HSE06 gives triclinic KH2ClF6 (P-1) an energy of formation of -1.50 eV per atom. r²SCAN+rVV10 predicts that tetragonal HeLaOBr (P4/nmm) has an energy of formation of -2.45 eV per atom.